At the DFT-r2SCAN level, tetragonal SrLaPd4Si4 [No. 123] shows a ΔHf of -0.86 eV per atom. At the r²SCAN+U level, a random solid solution of Ni0.75Fe0.25TiO3 [No. 148] shows a ΔHf of -2.51 eV per atom. According to DFT-r2SCAN, monoclinic CaNbF7 [No. 11] has a ΔHf of -3.68 eV per atom. At the PET-MAD-S 1.6 (machine-learned potential) level, Cs2Mg2PAs [P4mm] shows a ΔHf of -0.81 eV per atom. According to DFT-r2SCAN, Zr3Ga3Al [Cmcm] has a ΔHf of -0.61 eV per atom. At the DFT-r2SCAN level, hexagonal Sc6RhSe2 [No. 189] shows a ΔHf of -0.99 eV per atom. According to HSEsol, tetragonal ordered ZnTe0.5Se0.5 [No. 115] has a ΔHf of -0.70 eV per atom. At the DFT-r2SCAN level, orthorhombic Mn5Si [No. 38] shows a ΔHf of -0.14 eV per atom. As measured, Mg2SiO4 (forsterite, Pnma) has a formation enthalpy of -2178 kJ/mol (298 K). According to DFT-r2SCAN, triclinic Mg2SiO4 [No. 1] has a ΔHf of -2.83 eV per atom. According to r²SCAN+rVV10, La3GeS2 [Immm] has a ΔHf of -2.02 eV per atom. At the DFT-PBEsol level, rhombohedral W2RhAl3 [No. 166] shows a ΔHf of -0.31 eV per atom. At the PET-MAD-S 1.6 (machine-learned potential) level, Pd5Al2 [C2/c] shows a ΔHf of -0.67 eV per atom.